r2SCAN meta-GGA run on monoclinic Mo₂CaO₇ [P2₁] finished: longitudinal piezoelectric e constant maximised over direction = 0.17 C/m2, maximum e31,f of a clamped film = 0.19 C/m2, maximum thin-film energy harvesting figure of merit = 0.8 GPa
r²SCAN+rVV10 and r²SCAN run on orthorhombic PO₂F [P2₁2₁2₁] finished: longitudinal piezoelectric e constant maximised over direction = 0.07 C/m2, maximum longitudinal piezoelectric strain coefficient = 1.4 pC/N, unsigned hydrostatic piezo coefficient dh = 0.0 pC/N, maximum longitudinal piezoelectric voltage coefficient g33* = 35.3 mV m/N, largest electromechanical coupling k_t² = 0.3 %, maximum e31,f of a clamped film = 0.15 C/m2
r2SCAN meta-GGA run on orthorhombic CsGeB₃O₇ [Pna2₁] finished: longitudinal piezoelectric e constant maximised over direction = 0.16 C/m2, maximum longitudinal piezoelectric strain coefficient = 1.8 pC/N, maximum piezoelectric strain constant in shear = 5.1 pC/N, unsigned hydrostatic piezo coefficient dh = 0.8 pC/N, maximum longitudinal piezoelectric voltage coefficient g33* = 38.0 mV m/N, largest electromechanical coupling k_t² = 0.5 %
r2SCAN meta-GGA run on Li2B3O4F3 [P212121] finished: longitudinal piezoelectric e constant maximised over direction = 0.06 C/m2, maximum longitudinal piezoelectric strain coefficient = 2.9 pC/N, maximum piezoelectric strain constant in shear = 8.6 pC/N, unsigned hydrostatic piezo coefficient dh = 0.0 pC/N, maximum longitudinal piezoelectric voltage coefficient g33* = 79.4 mV m/N, largest electromechanical coupling k_t² = 0.1 %
r2SCAN meta-GGA run on rhombohedral BaSb₂B₂O₇ [R32] finished: longitudinal piezoelectric e constant maximised over direction = 0.07 C/m2, maximum longitudinal piezoelectric strain coefficient = 1.2 pC/N, maximum piezoelectric strain constant in shear = 11.8 pC/N, unsigned hydrostatic piezo coefficient dh = 0.0 pC/N, maximum longitudinal piezoelectric voltage coefficient g33* = 9.7 mV m/N, largest electromechanical coupling k_t² = 0.0 %
r2SCAN meta-GGA run on Ca3C3Se [P-6m2] finished: longitudinal piezoelectric e constant maximised over direction = 0.68 C/m2, maximum longitudinal piezoelectric strain coefficient = 13.4 pC/N, maximum piezoelectric strain constant in shear = 26.9 pC/N, unsigned hydrostatic piezo coefficient dh = 0.0 pC/N, maximum longitudinal piezoelectric voltage coefficient g33* = 105 mV m/N, largest electromechanical coupling k_t² = 3.6 %
r²SCAN+U and HSE06 run on Sr(VO)2(PO4)2 [Fdd2] finished: longitudinal piezoelectric e constant maximised over direction = 0.77 C/m2, maximum longitudinal piezoelectric strain coefficient = 4.2 pC/N, maximum piezoelectric strain constant in shear = 7.2 pC/N, unsigned hydrostatic piezo coefficient dh = 3.9 pC/N, maximum longitudinal piezoelectric voltage coefficient g33* = 41.7 mV m/N, largest electromechanical coupling k_t² = 2.4 %
r²SCAN+rVV10 and r²SCAN run on tetragonal In₂BaTe₄ [I422] finished: longitudinal piezoelectric e constant maximised over direction = 0.00 C/m2, maximum longitudinal piezoelectric strain coefficient = 0.0 pC/N, maximum piezoelectric strain constant in shear = 7.2 pC/N, unsigned hydrostatic piezo coefficient dh = 0.0 pC/N, maximum longitudinal piezoelectric voltage coefficient g33* = 0.0 mV m/N, largest electromechanical coupling k_t² = 0.0 %
r2SCAN meta-GGA run on tetragonal CdMgSi₂As₄ [I4̄] finished: longitudinal piezoelectric e constant maximised over direction = 0.11 C/m2, maximum longitudinal piezoelectric strain coefficient = 1.3 pC/N, maximum piezoelectric strain constant in shear = 2.4 pC/N, unsigned hydrostatic piezo coefficient dh = 0.0 pC/N, maximum longitudinal piezoelectric voltage coefficient g33* = 11.7 mV m/N, largest electromechanical coupling k_t² = 0.1 %
r2SCAN meta-GGA run on trigonal PbBAsO₅ [P3₁] finished: longitudinal piezoelectric e constant maximised over direction = 0.30 C/m2, maximum longitudinal piezoelectric strain coefficient = 1.9 pC/N, maximum piezoelectric strain constant in shear = 4.3 pC/N, unsigned hydrostatic piezo coefficient dh = 1.4 pC/N, maximum longitudinal piezoelectric voltage coefficient g33* = 11.9 mV m/N, largest electromechanical coupling k_t² = 0.3 %
r2SCAN meta-GGA run on tetragonal Ag₂Ba₂SeSF₂ [P4mm] finished: longitudinal piezoelectric e constant maximised over direction = 0.08 C/m2, maximum longitudinal piezoelectric strain coefficient = 1.1 pC/N, maximum piezoelectric strain constant in shear = 2.6 pC/N, unsigned hydrostatic piezo coefficient dh = 0.4 pC/N, maximum longitudinal piezoelectric voltage coefficient g33* = 8.2 mV m/N, largest electromechanical coupling k_t² = 0.1 %
r2SCAN meta-GGA run on AgCuHgSiS4 [I-4] finished: longitudinal piezoelectric e constant maximised over direction = 0.47 C/m2, maximum longitudinal piezoelectric strain coefficient = 8.6 pC/N, maximum piezoelectric strain constant in shear = 21.3 pC/N, unsigned hydrostatic piezo coefficient dh = 0.0 pC/N, maximum longitudinal piezoelectric voltage coefficient g33* = 66.4 mV m/N, largest electromechanical coupling k_t² = 1.6 %
r2SCAN meta-GGA run on tetragonal InRh₂Nb₂Sb [I4̄2d] finished: longitudinal piezoelectric e constant maximised over direction = 1.00 C/m2, maximum longitudinal piezoelectric strain coefficient = 7.2 pC/N, maximum piezoelectric strain constant in shear = 12.6 pC/N, unsigned hydrostatic piezo coefficient dh = 0.0 pC/N, maximum longitudinal piezoelectric voltage coefficient g33* = 23.9 mV m/N, largest electromechanical coupling k_t² = 1.3 %
r2SCAN meta-GGA run on trigonal ordered ZnSe₀.₈S₀.₂ [P3m1] finished: longitudinal piezoelectric e constant maximised over direction = 0.08 C/m2, maximum longitudinal piezoelectric strain coefficient = 1.3 pC/N, maximum piezoelectric strain constant in shear = 2.3 pC/N, unsigned hydrostatic piezo coefficient dh = 0.5 pC/N, maximum longitudinal piezoelectric voltage coefficient g33* = 15.9 mV m/N, largest electromechanical coupling k_t² = 0.1 %
r2SCAN meta-GGA run on tetragonal V₂Mg₂SrO₈ [I4₁cd] finished: longitudinal piezoelectric e constant maximised over direction = 0.61 C/m2, maximum longitudinal piezoelectric strain coefficient = 4.1 pC/N, maximum piezoelectric strain constant in shear = 4.5 pC/N, unsigned hydrostatic piezo coefficient dh = 4.4 pC/N, maximum longitudinal piezoelectric voltage coefficient g33* = 34.1 mV m/N, largest electromechanical coupling k_t² = 2.1 %
r2SCAN meta-GGA run on NaGe2N3 [Cmc21] finished: longitudinal piezoelectric e constant maximised over direction = 0.57 C/m2, maximum longitudinal piezoelectric strain coefficient = 2.6 pC/N, maximum piezoelectric strain constant in shear = 6.1 pC/N, unsigned hydrostatic piezo coefficient dh = 0.3 pC/N, maximum longitudinal piezoelectric voltage coefficient g33* = 30.9 mV m/N, largest electromechanical coupling k_t² = 1.3 %
r2SCAN meta-GGA run on orthorhombic GaMgF₅ [C222₁] finished: longitudinal piezoelectric e constant maximised over direction = 0.18 C/m2, maximum longitudinal piezoelectric strain coefficient = 1.4 pC/N, maximum piezoelectric strain constant in shear = 7.5 pC/N, unsigned hydrostatic piezo coefficient dh = 0.0 pC/N, maximum longitudinal piezoelectric voltage coefficient g33* = 24.5 mV m/N, largest electromechanical coupling k_t² = 0.3 %
r2SCAN meta-GGA run on triclinic CaHPO₄ [P1] finished: longitudinal piezoelectric e constant maximised over direction = 0.37 C/m2, maximum longitudinal piezoelectric strain coefficient = 2.8 pC/N, maximum piezoelectric strain constant in shear = 4.8 pC/N, unsigned hydrostatic piezo coefficient dh = 2.1 pC/N, maximum longitudinal piezoelectric voltage coefficient g33* = 37.6 mV m/N, largest electromechanical coupling k_t² = 1.2 %
r2SCAN meta-GGA run on tetragonal InZn₂AgS₄ [I4̄2m] finished: longitudinal piezoelectric e constant maximised over direction = 0.22 C/m2, maximum longitudinal piezoelectric strain coefficient = 3.4 pC/N, maximum piezoelectric strain constant in shear = 6.4 pC/N, unsigned hydrostatic piezo coefficient dh = 0.0 pC/N, maximum longitudinal piezoelectric voltage coefficient g33* = 41.8 mV m/N, largest electromechanical coupling k_t² = 0.5 %
r2SCAN meta-GGA run on Zn2VO3(PO4) [Cm] finished: longitudinal piezoelectric e constant maximised over direction = 2.67 C/m2, maximum longitudinal piezoelectric strain coefficient = 52.5 pC/N, maximum piezoelectric strain constant in shear = 62.7 pC/N, unsigned hydrostatic piezo coefficient dh = 19.8 pC/N, maximum longitudinal piezoelectric voltage coefficient g33* = 152 mV m/N, largest electromechanical coupling k_t² = 23.2 %
r2SCAN meta-GGA run on orthorhombic VMg₂LaN₄ [Pmn2₁] finished: longitudinal piezoelectric e constant maximised over direction = 0.63 C/m2, maximum longitudinal piezoelectric strain coefficient = 7.1 pC/N, maximum piezoelectric strain constant in shear = 16.6 pC/N, unsigned hydrostatic piezo coefficient dh = 1.4 pC/N, maximum longitudinal piezoelectric voltage coefficient g33* = 47.8 mV m/N, largest electromechanical coupling k_t² = 2.1 %
r²SCAN and PBEsol+U run on tetragonal SnCrPdO₆ [P4₂nm] finished: longitudinal piezoelectric e constant maximised over direction = 0.45 C/m2, maximum longitudinal piezoelectric strain coefficient = 2.4 pC/N, maximum piezoelectric strain constant in shear = 6.2 pC/N, unsigned hydrostatic piezo coefficient dh = 0.2 pC/N, maximum longitudinal piezoelectric voltage coefficient g33* = 10.9 mV m/N, largest electromechanical coupling k_t² = 0.3 %
r2SCAN meta-GGA run on monoclinic ordered Mg₀.₅Cd₀.₅S [Cm] finished: longitudinal piezoelectric e constant maximised over direction = 0.35 C/m2, maximum longitudinal piezoelectric strain coefficient = 6.2 pC/N, maximum piezoelectric strain constant in shear = 11.2 pC/N, unsigned hydrostatic piezo coefficient dh = 0.0 pC/N, maximum longitudinal piezoelectric voltage coefficient g33* = 90.1 mV m/N, largest electromechanical coupling k_t² = 1.9 %
r²SCAN+rVV10 and r²SCAN run on CdIn2Se4 [I-42m] finished: longitudinal piezoelectric e constant maximised over direction = 0.29 C/m2, maximum longitudinal piezoelectric strain coefficient = 5.9 pC/N, maximum piezoelectric strain constant in shear = 11.0 pC/N, unsigned hydrostatic piezo coefficient dh = 0.0 pC/N, maximum longitudinal piezoelectric voltage coefficient g33* = 62.5 mV m/N, largest electromechanical coupling k_t² = 1.3 %